- PdSnSb (F-43m): r2SCAN distance between the nearest palladium and antimony atoms 2.84 Å, distance between the nearest palladium and tin atoms 2.84 Å
- ScHf<sub>3</sub>C<sub>2</sub>S<sub>2</sub> (P3m1, trigonal): MACE-MPA-0 (machine-learned potential) ΔH<sub>f</sub> -1.39 eV atom⁻¹
- V<sub>3</sub>SiC (Cmcm, orthorhombic): r2SCAN N(E) within ~0.4 eV of E<sub>F</sub> 0.586 states/eV per atom
- Ca<sub>3</sub>Ir intermetallic (Cmcm, orthorhombic): r2SCAN+rVV10 reflectivity at 450 nm 46 %, reflectivity at 550 nm 51 %, reflectivity at 633 nm 52 %, reflectivity at 650 nm 52 %
- C<sub>14</sub>H<sub>12</sub>N<sub>6</sub>O<sub>6</sub>Zn (P2<sub>1</sub>/c, monoclinic): r2SCAN+rVV10 3d orbital population per Zn atom (occupied states) 10, normalized first moment of the occupied Zn 3d projected density of states about the VBM -4.66 eV, 2p orbital population per C atom (occupied states) 2.3, normalized first moment of the occupied C 2p projected density of states about the VBM -5.57 eV, 2p orbital population per O atom (occupied states) 4.9, normalized first moment of the occupied O 2p projected density of states about the VBM -4.00 eV
- Cd<sub>4</sub>SSe<sub>3</sub> (R-3m, rhombohedral): PBEsol atomic volume 21.6 Å3/atom
- CuPd<sub>2</sub>In intermetallic (Fm-3m, cubic): HISS atomic volume 15.4 Å3/atom
- alpha-GdB<sub>3</sub>O<sub>6</sub>: r2SCAN shear modulus μ 45.1 GPa, tensile modulus 122 GPa, Poisson ratio (ν) 0.35, calculated density 4.84 g/cm³, bulk modulus 123 GPa, universal anisotropy factor A<sub>U</sub> 13
- SrLaPSe (R3m): r2SCAN and r2SCAN+rVV10 static ε<sub>r</sub> 17.6
- TiRhSi (titanium rhodium silicide) (Pnma, orthorhombic): r2SCAN superconducting T<sub>c</sub> for a Coulomb pseudopotential of 0.10 8.2 K, superconducting T<sub>c</sub> for a Coulomb pseudopotential of 0.16 4.4 K
- amorphous Co51Fe23Nb15B11: r2SCAN (remark: a learned potential made the glass) mass density (ρ) 8.311 g/cm³, energy of formation from the elements 0.039 eV atom⁻¹
- RuNiCu intermetallic (P4mm, tetragonal), using the CoNiCu cell parameters: r2SCAN (remark: without LO-TO splitting) highest-frequency Γ mode without LO–TO splitting 334 cm⁻¹
- Cd<sub>5</sub>TeS<sub>4</sub> (I-4m2, tetragonal): r2SCAN and r2SCAN+rVV10 (remark: signs depend on the cell's orientation) electro-optical coefficient r51 3.13 pm/V, electro-optical coefficient r13 2.99 pm/V
- Zr3Au2Ga (P4/mmm): PBEsol (ρλ)_ab 7.261 10⁻¹⁶ Ω m², product of resistivity and electron mean free path along the c direction 33.25 10⁻¹⁶ Ω m², ν<sub>H</sub> 0.336, longitudinal acoustic velocity (polycrystalline average) 4.281 km s⁻¹, transverse elastic wave velocity in the polycrystal 2.128 km s⁻¹, Debye temperature Θ<sub>D</sub> from the average sound velocity 268.6 K
- AlSb (F-43m): AFQMC bulk modulus 61 GPa [observed: bulk modulus 58.1 GPa]
- Sr5Sn2 (Ibam): r2SCAN D(E<sub>F</sub>) with spin-orbit interaction 0.12 per eV per atom